With DFT-HSE06, we obtain for Ba2SrS3 [P-3m1] a calculated band gap of 3.20 eV.
Calculations on p-type conduction in MgCuAs [P4/nmm] with HSE06 + spin-orbit coupling yield a highest power factor over relaxation time (300 K) of 12 ×10¹⁰ W/(m K² s), a highest power factor over relaxation time (600 K) of 30 ×10¹⁰ W/(m K² s) and a highest power factor over relaxation time (900 K) of 50 ×10¹⁰ W/(m K² s).